Crystal, Symmetry, Case, Theory, Result
SrNi₂F₆(11-20) surface, #162, 2 F termination above F, r2SCAN+U, moment within spheres of topmost atoms (Ni) 1.70 μB
Li4Ca(BO3)2, Pnnm, Ca vacancy, HSE06, transition level above valence band (-1/-2) 1.36 eV; transition level below conduction band (-1/-2) 5.33 eV